r2SCAN+rVV10 run on Sr2AgCl6 (P21/c) finished: Ag magnetic moment = 0.38 Bohr magnetons
derived from AMSET without the carriers' screening of phonons (r2SCAN's bands fitted to HSE06's, with spin-orbit coupling), and from the phonons' Boltzmann equation (r2SCAN+rVV10) run on Ag2MgGeS4 (I-4) finished: peak n-type ZT at 600 K with the lattice thermal conductivity scaled from 300 K = 0.54